Calculated properties

[DFT (r2SCAN)] cubic FeRhTe (F4̄3m): total spin moment = 0.00 μB/formula unit
[DFT (r2SCAN)] monoclinic RbCrTe₂ (C2/c): magnetic moment = 0.00 μB per formula unit
[r²SCAN+U] rhombohedral CoAl₃O₆ (R32): magnetic moment = 0.00 μB per formula unit
[DFT (r2SCAN)] rhombohedral MgSiH₃F₉ (R3): magnetic moment = 0.00 μB per formula unit
[r²SCAN+rVV10] tetragonal YAuTe₂ (P4̄2₁m): net magnetic moment = 0.00 μB/formula unit
[DFT (r2SCAN)] cubic Sc₃SiN (Pm3̄m): net magnetic moment = 0.00 μB/formula unit
[DFT (r2SCAN)] orthorhombic SrAl₂S₄ (Cccm): magnetic moment per formula unit = 0.00 μB
[DFT (r2SCAN)] orthorhombic Mn₅Co₆Ga (Cmmm): magnetic moment = 20.0 μB per formula unit
[DFT (PBE)] orthorhombic Th₃Co₂Si₂ (Immm): net moment = 0.00 μB per formula unit
[DFT (r2SCAN)] monoclinic Cu₂HgSnSe₂S₂ (C2): total spin moment = 0.00 μB/formula unit
[r²SCAN+rVV10] orthorhombic FeCrTe₅ (Pnnm): magnetic moment = 6.19 μB per formula unit
[DFT (r2SCAN)] hexagonal UTeF (P6̄m2): total magnetic moment = 3.0 μB/formula unit